Computed values

Task: estimate the r2SCANh result for cubic Tl6PbI8 (Fm-3m, no. 225).
Answer: magnetic moment 0.00 μB per formula unit